Simulation summary

Cs8K4La4H3F21 (P-1) was studied in r²SCAN, where its unit cell volume equals 1831 Å³ and its number of atoms in the cell equals 80. Within GGA-PBEsol, Hf4RuAg3 (P4/mmm) is found to have a unit cell volume of 146.6 Å³ and a number of atoms in the cell of 8. Within GGA-PBE, CaSn (Cmcm) is found to have a unit cell volume (8 atoms) of 247.6 Å³. ScZrC2 (R-3m) was studied in r²SCAN, where its unit cell volume (hexagonal axes, Z = 3) equals 155.5 Å³. ZrNbVGe6 (P2) was studied in PET-OMat-S (machine-learned potential), where its unit cell volume equals 149.4 Å³, its number of formula units Z equals 1 and its volume per atom equals 16.60 Å³. Within r²SCAN, Pb2NbTiO6 (R3m) is found to have a unit cell volume (hexagonal axes, Z = 3) of 385.8 Å³. Within GGA-PBEsol, KNaI2Cl4 (P-1) is found to have a unit cell volume of 268.3 Å³, a number of formula units Z of 1 and a volume per atom of 33.54 Å³. InPaF6 (R-3m) was studied in r²SCAN, where its unit cell volume (hexagonal axes, Z = 3) equals 448.1 Å³. Within r²SCAN, Y2Ni12As7 (P-6) is found to have a unit cell volume (21 atoms) of 284.8 Å³ and a volume per atom of 13.56 Å³. Ta12IrRh3 (Fm-3) was studied in GGA-PBEsol, where its unit cell volume equals 1066 Å³ and its number of formula units Z equals 4. Within r²SCAN, Ba2La2Cu2ZnSiO10 (Fmm2) is found to have a unit cell volume (72 atoms) of 979.9 Å³. CsAgZrTe3 (Cmcm) was studied in r²SCAN, where its unit cell volume equals 822.7 Å³ and its number of formula units Z equals 4. HfSnW2O10 (Cm) was studied in GGA-PBEsol, where its unit cell volume equals 379.3 Å³ and its number of atoms in the cell equals 28. BiScO4 (P2/c) was studied in r²SCAN+rVV10, where its unit cell volume equals 150.0 Å³, its number of formula units Z equals 2 and its volume per atom equals 12.50 Å³. La6CBi3 (P2_1/c) was studied in r²SCAN+rVV10, where its unit cell volume (Z = 2) equals 656.6 Å³. Within PET-OMAD-S+D3(BJ) (machine-learned potential), Cd4SeS3 (P-43m) is found to have a unit cell volume of 198.4 Å³ and a number of formula units Z of 1.